| Formula | Symmetry | Theory | Remark | Result |
|---|---|---|---|---|
| Hg$_{0.25}$Zn$_{0.6875}$Mg$_{0.0625}$Te/Zn$_{0.3125}$Mg$_{0.6875}$Se$_{0.375}$Te$_{0.625}$ grown on CdSe$_{0.75}$Te$_{0.25}$(001) | - | HSE06 + SOC | - | conduction band step from Hg$_{0.25}$Zn$_{0.6875}$Mg$_{0.0625}$Te to Zn$_{0.3125}$Mg$_{0.6875}$Se$_{0.375}$Te$_{0.625}$ 0.370 eV; valence band step from Zn$_{0.3125}$Mg$_{0.6875}$Se$_{0.375}$Te$_{0.625}$ to Hg$_{0.25}$Zn$_{0.6875}$Mg$_{0.0625}$Te 0.715 eV; computed band gap E$_{g}$ of Hg$_{0.25}$Zn$_{0.6875}$Mg$_{0.0625}$Te 1.293 eV; computed band gap E$_{g}$ of Zn$_{0.3125}$Mg$_{0.6875}$Se$_{0.375}$Te$_{0.625}$ 2.378 eV |
| GaZn$_{2}$Sc$_{3}$ | P$\bar{3}$m1 | r2SCAN+rVV10 | doubtful: it includes the strain energy of another functional's geometry | ΔH$_{f}$ -0.53 eV/atom |